Computed values

Formula	Space group	System	Theory	Proportion of states on the magnetic ions at the poorer edge of the DMFT band gap, defined as 0 if the gap is absent or set by a broad band [%]
Fe3HfAs4	Pm	double counting: fixed, bands: r2scan, kelvin: 600	r2SCAN+DMFT at 600 K with a fixed double counting	0.00
MnTiSi4	F222	j: 1.0, double counting: fixed, bands: pbesol, kelvin: 600	PBEsol+DMFT at 600 K with J = 1 eV and a fixed double counting	0.00